* LiIn₃ (space group Pm-3m): r2SCAN+D3(BJ)-ATM conventional cell volume (Z = 1) 89.68 Å³
* SrMgPt4 (space group F-43m): DFT-r2SCAN volume of the conventional unit cell (24 atoms) 445.9 Å³
* Cs₂Ba₄Si₂O₈(O₂) (space group I4/m): DFT-r2SCAN unit cell volume 645.8 Å³, number of formula units Z 2
* ScB₃C₃ (space group P6₃22): r2SCAN+rVV10 cell volume 143.2 Å³, number of formula units Z 2, volume per atom 10.23 Å³
* Rh₃Pt₅ (space group I-4m2): DFT-r2SCAN cell volume (16 atoms) 236.3 Å³
* 1T''-VTe₂: rVV10 volume of the unit cell (18 atoms) 462.8 Å³
* La6AsP3Se2 (space group C2): SevenNet-0 (machine-learned potential) unit cell volume 680.1 Å³, number of atoms in the cell 24, volume per atom 28.34 Å³
* MnFe₂Co₃ (space group P4/mmm): HSE03 unit cell volume (Z = 1) 71.80 Å³
* C₄H₁₀TeS₂Br₄ (space group P1): r2SCAN+D4 volume of the conventional unit cell 337.7 Å³, number of formula units Z 1
* Pb₂BiF₁₁ (space group Ibam): DFT-r2SCAN unit cell volume (56 atoms) 879.2 Å³, volume per atom 15.70 Å³
* GaAlIn₂PAs₃ (space group Pmm2): r2SCAN-L volume of the conventional unit cell 199.6 Å³, number of formula units Z 1
* Gd₆WO₁₂ (space group R-3): DFT-r2SCAN unit cell volume (hexagonal axes, Z = 3) 803.1 Å³
* rhombohedral WS₂: PET-OMAD-S+D3(BJ) (machine-learned potential) unit cell volume (hexagonal axes, 9 atoms) 148.1 Å³
* K₁₆Si₇O₁₂ (space group P-43n): DFT-r2SCAN volume of the unit cell (Z = 2) 1374 Å³
* CsLiSnBr₅Cl (space group P1): r2SCAN+D3(BJ) unit-cell volume 323.5 Å³, number of formula units Z 1, volume per atom 35.94 Å³
* KNaTeBr2Cl4 (space group C2): PET-OMAD-S (machine-learned potential) unit cell volume (Z = 2) 586.6 Å³
* MnPd₁₂Ga₃ (space group P4/mmm): DFT-r2SCAN volume of the conventional unit cell 235.0 Å³, number of atoms in the cell 16
* Hg4ZnSe4Te (space group Imm2): MACE-MPA-0 (machine-learned potential) unit cell volume (20 atoms) 615.2 Å³
* Ag₆Si (space group R-3m): DFT-r2SCAN conventional cell volume (hexagonal axes) 356.9 Å³, number of atoms in the cell 21
* Cu₂NiAl (space group F-43m): DFT-PBE conventional cell volume 193.7 Å³, number of formula units Z 4
* Re3As7 (space group Im-3m): DFT-r2SCAN volume of the unit cell (Z = 4) 680.0 Å³
* SrGe₂Te₃ (space group P-3m1): MS-B86bl unit cell volume 182.1 Å³, number of atoms in the cell 6, volume per atom 30.35 Å³
* monoclinic NiCo₂Se₄: DFT-r2SCAN unit cell volume (Z = 2) 233.5 Å³
* NbTi₃C₂N₂ (space group I4/mmm): GFN1-xTB (tight binding) cell volume V (Z = 2) 144.8 Å³, volume per atom 9.049 Å³
* Ti2ClF5 (space group Amm2): r2SCAN+rVV10 unit-cell volume 559.4 Å³, number of atoms in the cell 32, volume per atom 17.48 Å³
* Ti₂V₆AgO₁₃ (space group P1): PBE+U unit cell volume (Z = 1) 257.2 Å³, volume per atom 11.69 Å³
* Bi₄Te₃S₃ (space group Pmn2₁): r2SCAN+D3(BJ) cell volume V 627.4 Å³, number of formula units Z 2
* MgSn2ZnTe4 (space group P2/m): PET-MAD-S 1.6 (machine-learned potential) cell volume V (8 atoms) 228.2 Å³
* BaTiF₆ (space group R-3m): r2SCAN+U unit cell volume (hexagonal axes, 24 atoms) 343.7 Å³
* RbPbCuF6 (space group Imma): r2SCAN+U unit cell volume (36 atoms) 596.5 Å³
* BiSb₃Se₃Te₃ (space group Cm): PET-MAD-S 1.6+D3(BJ) (machine-learned potential) unit cell volume 606.6 Å³, number of atoms in the cell 20, volume per atom 30.33 Å³
* Ti₆Mn₅Al (space group Immm): SevenNet-0 (machine-learned potential) cell volume 329.7 Å³, number of formula units Z 2